Calculations on YSc4N5 (C2/m) with PBEsol yield a cell volume (Z = 2) of 236.5 Å³ and a volume per atom of 11.83 Å³.
Calculations on Al$_2$Ag$_4$MgCa (R$\bar{3}$m, #166) with r2SCAN yield a cell volume (hexagonal axes, Z = 3) of 456.2 Å³ and a volume per atom of 19.01 Å³.
With r2SCAN+rVV10, we obtain for Al$_{22}$CdSiSb$_{24}$ (P$\bar{4}$2m, #111) a cell volume (Z = 1) of 1407 Å³.
Calculations on Pb$_2$SeTe (P4/nmm, #129) with HSE06 yield a cell volume of 256.6 Å³ and a number of formula units Z of 2.